crystal; symmetry; method; electron population outside the atomic regions per formula unit
rhombohedral Sr₆PN₂; R3̄, rhombohedral; r²SCAN+rVV10; 0.92
CaY3Ru2; P4/mmm; r²SCAN; 0.48
Sc3Zr3In; P63/m; r²SCAN; 0.03
CaHfZn; P4/nmm; r²SCAN; 0.03
ZrAu; P4/nmm; r²SCAN; 0.08
SrFeC; P4/nmm; r²SCAN+rVV10; 0.19
Mg13Rh; C2/m; r²SCAN; 0.79
orthorhombic Ca₁₂Cu₅In; Immm, orthorhombic; r²SCAN; 1.70
Y7GaS5; Cmcm; r²SCAN; 0.13
hexagonal Ca₅P₃; P6₃/mcm, hexagonal; r²SCAN; 0.37
Sc6AgGa2; P42/mnm; r²SCAN; 0.24
La4RuAg; F-43m; r²SCAN; 0.04